Simulation summary

vdW-DF-cx gives ordered Cd₀.₅Zn₀.₅Te (space group R3̄m) a volume of the conventional unit cell (hexagonal axes) of 307.2 Å³ and a number of atoms in the cell of 12.
DFT-r2SCAN predicts that AlCr₄B₄ (space group Immm) has a volume of the conventional unit cell (Z = 2) of 159.1 Å³.
r2SCAN+D4 predicts that ZrScLiTe₄ (space group P3m1) has a volume of the conventional unit cell (Z = 1) of 195.2 Å³.
vdW-DF3-opt1 gives W₂TaC (space group Cmmm) a volume of the conventional unit cell of 112.9 Å³ and a number of atoms in the cell of 8.
DFT-PBE predicts that MoTi₅C₆ (space group C2/m) has a volume of the conventional unit cell (24 atoms) of 244.8 Å³.
DFT-r2SCAN predicts that Pd₄Ru₂Os (space group C2/m) has a volume of the conventional unit cell of 200.4 Å³ and a number of formula units Z of 2.
DFT-PBEsol predicts that FeCo2Pt (space group P4mm) has a volume of the conventional unit cell (Z = 1) of 47.86 Å³ and a volume per atom of 11.97 Å³.
DFT (LDA) predicts that Al₃GaAs₂Sb₂ (space group Cm) has a volume of the conventional unit cell of 402.8 Å³ and a number of formula units Z of 2.
PET-MAD-S 1.6 (machine-learned potential) predicts that Bi2Se (space group P-3m1) has a volume of the conventional unit cell of 380.8 Å³ and a number of formula units Z of 4.
MACE-MPA-0 (machine-learned potential) gives Cu₇VGe₂ (space group I4/mmm) a volume of the conventional unit cell (Z = 2) of 288.5 Å³.
DFT-r2SCAN predicts that ZnRh₃Nb₂ (space group P4/mmm) has a volume of the conventional unit cell (Z = 1) of 89.43 Å³.
DFT-r2SCAN gives WMg₃N₄ (space group I4̄2m) a volume of the conventional unit cell of 206.6 Å³ and a number of atoms in the cell of 16.
PET-OMat-S (machine-learned potential) gives Ga₅BAs₆ (space group P3m1) a volume of the conventional unit cell of 265.5 Å³, a number of atoms in the cell of 12 and a volume per atom of 22.13 Å³.
PET-OMat-S (machine-learned potential) gives Ga₂InP₃ (space group I4̄m2) a volume of the conventional unit cell (12 atoms) of 271.6 Å³ and a volume per atom of 22.63 Å³.
DFT-r2SCAN gives Au₄PtMn₂ (space group C2/m) a volume of the conventional unit cell of 230.3 Å³ and a number of atoms in the cell of 14.
DFT-PBEsol gives CsCl-type PtSc a volume of the conventional unit cell (2 atoms) of 34.72 Å³.
r2SCAN+rVV10 gives Sn₂InAs (space group I4̄2d) a volume of the conventional unit cell of 509.6 Å³ and a number of atoms in the cell of 16.
DFT-PBE predicts that TiNbC2 (space group P4/mmm) has a volume of the conventional unit cell (Z = 1) of 42.97 Å³ and a volume per atom of 10.74 Å³.
DFT-PBEsol predicts that rutile TiO₂ (space group P4₂/mnm) has a volume of the conventional unit cell (Z = 2) of 62.06 Å³ and a volume per atom of 10.34 Å³.
DFT-r2SCAN predicts that Ni₂Mg₅Ca (space group Immm) has a volume of the conventional unit cell of 330.7 Å³ and a number of formula units Z of 2.
PBE+D4 predicts that Al2AsSb (space group P-4m2) has a volume of the conventional unit cell of 103.7 Å³ and a number of formula units Z of 1.
r2SCAN+rVV10 gives NbSe2Cl2 (space group P-1) a volume of the conventional unit cell (Z = 2) of 237.8 Å³ and a volume per atom of 23.78 Å³.
r2SCAN+rVV10 predicts that AlGaPbSe₄ (space group P4/nbm) has a volume of the conventional unit cell of 364.5 Å³ and a number of atoms in the cell of 14.
MS0 gives Ga₂PtZr (space group Cmcm) a volume of the conventional unit cell of 264.7 Å³ and a number of atoms in the cell of 16.
MACE-MPA-0 (machine-learned potential) gives Pb₄Ba₃ (space group Immm) a volume of the conventional unit cell of 588.3 Å³ and a number of formula units Z of 2.
SevenNet-l3i5 (machine-learned potential) predicts that Sn₃HfO₈ (space group C222) has a volume of the conventional unit cell (Z = 2) of 341.2 Å³.
r2SCAN+SOC predicts that Cu2InGaSe4 (space group I-42m) has a volume of the conventional unit cell of 370.0 Å³, a number of formula units Z of 2 and a volume per atom of 23.13 Å³.
LAK gives AlScLa₂O₆ (space group Fm3̄m) a volume of the conventional unit cell (40 atoms) of 491.7 Å³.
DFT-r2SCAN predicts that W₂Y₂O₇ (space group R3m) has a volume of the conventional unit cell (hexagonal axes) of 808.5 Å³ and a number of formula units Z of 6.
DFT-r2SCAN gives Ga₂Cd₃Sr (space group P6/mmm) a volume of the conventional unit cell (Z = 1) of 142.2 Å³.
SevenNet-0 (machine-learned potential) gives SrPd2P2 (space group I4/mmm) a volume of the conventional unit cell (Z = 2) of 180.4 Å³ and a volume per atom of 18.04 Å³.
DFT (LDA) predicts that HfSiC₂ (space group R3m) has a volume of the conventional unit cell (hexagonal axes) of 152.7 Å³ and a number of formula units Z of 3.